Compound	Symmetry	Theory	Mg–S nearest-neighbor distance [Å]	Mg–Po nearest-neighbor distance [Å]
Mg2PoS	I-42d, #122	r2SCAN+rVV10	2.47	2.85